Calculated properties

ZnScGaO<sub>4</sub> (R3m), temperature: 300, carriers: electrons, doping: 19
functional: DFT (r2SCAN)
mobility of electrons at 300 K by AMSET along the second-best axis: 155 cm²/(V s)
share of polar phonons in the pure crystal's scattering of electrons at 300 K: 95 %
mobility with 10¹⁹ electrons per cm³ at 300 K by AMSET: 121 cm²/(V s)
conductivity with 10¹⁹ electrons per cm³ at 300 K by AMSET: 194 S/cm
peak figure of merit with electrons at 300 K for an assumed lattice: 0.10
electrons' deformation potential: 5.3 eV

I-aurous bromide, temperature: 300, carriers: electrons, doping: 19
functional: DFT (r2SCAN)
mobility of electrons at 300 K by AMSET along the second-best axis: 464 cm²/(V s)
share of polar phonons in the pure crystal's scattering of electrons at 300 K: 90 %
mobility with 10¹⁹ electrons per cm³ at 300 K by AMSET: 222 cm²/(V s)
conductivity with 10¹⁹ electrons per cm³ at 300 K by AMSET: 355 S/cm
electrons' deformation potential: 1.9 eV
electronic permittivity, as AMSET was given it: 5.1